compound & symmetry & theory & result \\
\hline
AlNbO₄ & P2/c, monoclinic & DFT-r2SCAN & cell volume 120.4 Å³; number of atoms in the cell 12 \\
GeMgO₆SiZn & R3, rhombohedral & SevenNet-0 (machine-learned potential) & cell volume (hexagonal axes) 291.6 Å³; number of formula units Z 3 \\